Calculated properties

| compound | symmetry | case | method | remark | result | experiment |
|---|---|---|---|---|---|---|
| orthorhombic TaSe | Pnma, No. 62 | - | r²SCAN+rVV10 | - | average volume per atom 18.2 Å³/atom | - |
| tetragonal Au<sub>3</sub>Ag<sub>2</sub> | I4/mmm, No. 139 | neutral interstitial Ag, Ag-rich limit, 25-atom supercell | DFT-r2SCAN | - | formation energy E<sub>f</sub> 3.52 eV | - |
| triclinic Li<sub>4</sub>IrO<sub>5</sub> | P-1, No. 2 | - | DFT-HSE06 | - | calculated VBM–CBM gap 2.12 eV | - |
| rhombohedral Na<sub>5</sub>BrCl<sub>4</sub> | R-3m, No. 166 | - | DFT-r2SCAN | - | E above hull 4 meV/atom; atomisation energy per atom 3.23 eV per atom; mass density 2.44 g/cm3 | - |
| fluorite calcium fluoride | - | - | HSE06+D3 | - | ΔH<sub>f</sub> -4.16 eV per atom | formation enthalpy = -290.3 kcal/mol |
| ScRh6P4 | P-6 | dilute Si solute | DFT-r2SCAN | it replaces P | ΔH<sub>sol</sub> at saturation -0.49 eV; change in volume on solute incorporation 0.4 Å³ per solute atom | - |
| CaAl5P3 | Pm | - | DFT-r2SCAN | - | average volume per atom 20.4 Å³/atom | - |
| cubic Pd<sub>2</sub>CuAs | Fm-3m, No. 225 | - | DFT-r2SCAN | - | shortest Pd–As distance 2.65 Å; shortest Pd–Cu distance 2.65 Å | - |
| orthorhombic Nb<sub>3</sub>VCr<sub>2</sub>Co<sub>2</sub> | Fmm2, No. 42 | - | HSE12s | - | electronic density of states near the Fermi level (within about 0.4 eV) 0.621 states/eV per atom | - |
| trigonal BaCu<sub>2</sub>GeS<sub>4</sub> | P3<sub>1</sub>21, No. 152 | - | DFT-r2SCAN | signs depend on the cell's orientation | ionic part of the EO coefficient r<sub>11</sub> -0.74 pm/V; ionic part of the EO coefficient r<sub>41</sub> -0.25 pm/V | - |
| 1T-HfS2 | P-3m1 | - | DFT-r2SCAN | - | Fröhlich coupling constant α<sub>h</sub> 1.8; Fröhlich coupling constant α<sub>e</sub> 1.5 | - |
| tetragonal Ag<sub>2</sub>PdF<sub>6</sub> | P4<sub>2</sub>/mnm, No. 136 | mobile electrons | r²SCAN + spin-orbit coupling | The undoped crystal's own electrons and holes change the coefficient by 10 μV/K or more up to 10¹⁹ per cm³ at 900 K, and the second set's often at heavier doping and lower temperature too. Those values hang on the gap, and on giving electrons and holes the same relaxation time. r2SCAN usually makes a gap too narrow | maximum PF/τ at 300 K 15 ×10¹⁰ W/(m K² s); maximum PF/τ at 600 K 25 ×10¹⁰ W/(m K² s); maximum PF/τ at 900 K 32 ×10¹⁰ W/(m K² s) | - |